## alpha-Sr2VO4 (I4/mmm)
PBEsol results
remark: doubtful
volume of the conventional unit cell (14 atoms): 180.0 Å³

## corundum-type In2O3
LDA results
volume of the conventional unit cell (hexagonal axes, Z = 6): 376.9 Å³

## orthorhombic ordered Cs0.5Rb1.5CaH4 (Amm2, #38)
r2SCAN results
volume of the conventional unit cell (28 atoms): 610.8 Å³

## MoSeS (P-3m1)
r2SCAN+rVV10 results
volume of the conventional unit cell: 117.1 Å³
number of atoms in the cell: 6

## orthorhombic Fe4O5 (Cmcm, #63)
BLYP results
volume of the conventional unit cell: 370.1 Å³
number of atoms in the cell: 36
volume per atom: 10.28 Å³

## tetragonal Ag3SbO4 (P4_122, #91)
SevenNet-0 (machine-learned potential) results
volume of the conventional unit cell: 468.2 Å³
number of formula units Z: 4

## B2 MgAg (Pm-3m)
PBEsol results
volume of the conventional unit cell (2 atoms): 35.39 Å³
volume per atom: 17.69 Å³

## Sc4IrCl4 (C2/c)
r2SCAN results
volume of the conventional unit cell (36 atoms): 790.6 Å³

## tetragonal ZrInSn2 (P4/mmm, #123)
MACE-MPA-0 (machine-learned potential) results
volume of the conventional unit cell (4 atoms): 95.75 Å³
volume per atom: 23.94 Å³

## GaF3 (R-3c)
revPBE+D3 results
volume of the conventional unit cell (hexagonal axes, 24 atoms): 291.1 Å³

## orthorhombic CoGe (Pnma, #62)
PET-OMat-S (machine-learned potential) results
volume of the conventional unit cell: 106.5 Å³
number of formula units Z: 4

## monoclinic Sr2CaIn2As4 (C2/m, #12)
PBEsol results
volume of the conventional unit cell: 490.3 Å³
number of formula units Z: 2
volume per atom: 27.24 Å³